DFT results

According to r²SCAN+rVV10, cubic Ti4Ni5Ag3Al4 [P-43m, #215] (remark: doubtful) has an energy relative to the composition-weighted average of TiAg2Al and TiNi2Al in their Fm-3m forms of 61.65 meV atom⁻¹.